Calculated properties

We ran DFT-r2SCAN on TaGa3 (space group P6/mmm) and found that its volume of the unit cell is 63.56 Å³ and its number of formula units Z is 1. We ran DFT-r2SCAN on Hf1 Hg1 La1 Sb3 (space group No. 11) and found that its volume of the unit cell is 331.9 Å³, its number of formula units Z is 2 and its volume per atom is 27.66 Å³. When Mo5 Ta2 V1 (space group No. 139) is calculated with DFT-PBEsol, the volume of the unit cell (16 atoms) is 248.5 Å³ and the volume per atom is 15.53 Å³. When Ni2 S1 Se2 Ta1 (space group No. 11) is calculated with r2SCAN+rVV10, the volume of the unit cell (Z = 2) is 222.8 Å³. We ran optPBE-vdW on F2 O1 Se1 (space group No. 1) and found that its volume of the unit cell is 69.72 Å³, its number of atoms in the cell is 4 and its volume per atom is 17.43 Å³. When Be1 Se2 Zn1 (space group No. 156) is calculated with rSCAN, the volume of the unit cell is 79.76 Å³ and the number of atoms in the cell is 4. When As1 Pd1 Y1 (space group No. 216) is calculated with TPSS, the volume of the unit cell (12 atoms) is 256.8 Å³. We ran DFT-r2SCAN on Ni6 Sn1 Zn1 (space group No. 187) and found that its volume of the unit cell is 94.88 Å³ and its number of formula units Z is 1.